First-principles data

Crystal & Space group & Functional & Remark & Magnetic moment per formula unit [μB] \\
\hline
ThRuAu & P4/nmm & DFT-PBE & - & 0.00 \\
MnVO3 & Cmcm & DFT-r2SCAN & - & 5.21 \\
GaMn$_3$ & No. 187 & DFT (LDA) & another spin order may be lower & 1.01 \\
cubic spinel Al$_2$ZnS$_4$ & - & DFT-r2SCAN & - & 0.00 \\